Computed values

Calculations on the (110) surface of RhPdGa (space group I4mm) (12.3 Å film) with MVS yield a WF of 4.90 eV.
Calculations on orthorhombic Cs5SbO (space group Immm) with r²SCAN+rVV10 yield a 5p-projected electron count per Cs site in the occupied bands of 5.9, a band center ε_5p − E_VBM of occupied Cs states of -9.97 eV, a 5s-projected electron count per Sb site in the occupied bands of 1.8, a band center ε_5s − E_VBM of occupied Sb states of -7.21 eV, a 5p-projected electron count per Sb site in the occupied bands of 4.7 and a band center ε_5p − E_VBM of occupied Sb states of -0.43 eV.